{"formula": "Al4HfC4", "sg": "P-3m1", "xc": "r²SCAN", "volume of the unit cell [Å³]": 210.1, "number of formula units Z": 2, "volume per atom [Å³]": 11.67}
{"formula": "vacancy-ordered double perovskite Cs2SnCl6", "sg": "Fm-3m", "xc": "LDA", "volume of the unit cell [Å³]": 1008, "number of atoms in the cell": 36, "volume per atom [Å³]": 28.00}
{"formula": "Mg2AgAu3Zn10", "sg": "Cm", "xc": "HSE06", "volume of the unit cell [Å³]": 526.8, "number of formula units Z": 2}
{"formula": "HfTiZr2N4", "sg": "I4/mmm", "xc": "SevenNet-0 (machine-learned potential)", "volume of the unit cell [Å³]": 185.4, "number of formula units Z": 2}
{"formula": "MoSSe", "sg": "P3m1", "xc": "GFN1-xTB (tight binding)", "remark": "doubtful: it relaxed to a cell whose proportions differ from the given one's by over 8%", "volume of the unit cell [Å³]": 228.4, "number of formula units Z": 4, "volume per atom [Å³]": 19.03}
{"formula": "SnAg4Se2S2", "sg": "P-42_1m", "xc": "LDA", "volume of the unit cell [Å³]": 392.2, "number of formula units Z": 2}
{"formula": "BiSBr", "sg": "P3m1", "xc": "r²SCAN+D3(BJ)", "volume of the unit cell [Å³]": 89.63, "number of formula units Z": 1}
{"formula": "FeTe4", "sg": "P2_1/c", "xc": "r²SCAN+rVV10", "volume of the unit cell (Z = 16) [Å³]": 2088}